Simulation summary

formula	symmetry	theory	result
ZrTi2Pt	Ama2	r2SCAN	conventional cell volume (Z = 4) 277.0 Å³; volume per atom 17.31 Å³
RbCa7W7ReO32	P-4	r2SCANh	conventional cell volume 646.1 Å³; number of atoms in the cell 48
NaBiS2	I41/amd	MACE-MPA-0 (machine-learned potential)	conventional cell volume 384.2 Å³; number of formula units Z 4
rock-salt silver chloride	Fm-3m	LDA	conventional cell volume 153.3 Å³; number of atoms in the cell 8
LiCl	F-43m	r2SCAN0	conventional cell volume 161.9 Å³; number of formula units Z 4
LiHfNO	Pmmn	AM05	conventional cell volume (Z = 2) 84.21 Å³
Fe9Si12B3O40NH8	Cm	r2SCAN+U+rVV10	conventional cell volume 2066 Å³; number of atoms in the cell 146; volume per atom 14.15 Å³
germanium	C2/m	r2SCAN	conventional cell volume 380.6 Å³; number of atoms in the cell 16